First-principles data

* Ba2NbO4 (No. 139): DFT (r2SCAN) incompressibility 122 GPa